Computed values

AgOF in P21/c by r²SCAN+D4 → unit-cell volume (12 atoms) 158.2 Å³